DFT results

With DFT-r2SCAN, we obtain for the Ta₂Co–SiGe (001) interface an interface energy of 0.24 J/m².
With r2SCAN with HSE06 band edges, we obtain for S(O) in VK₃O₃S in P2₁/m, monoclinic (at (0.69, 0.25, 0.52) on a 2e lattice site) (remark: further charges may be stable) an emission width at 300 K (electron capture at charge +1) of 0.54 eV.
With DFT-r2SCAN, we obtain for Ba₂PdZn₆ intermetallic in P3̄m1, trigonal a width of hyperbolic range of 0.00 eV and a mean interband ε2 from 800 to 2500 nm of 36.
With r2SCAN with HSE06 band edges, we obtain for the VRh₃–3C-SiC (001) interface (remark: this method failed its lab check) an electron barrier of 0.76 eV and a hole barrier of 1.47 eV.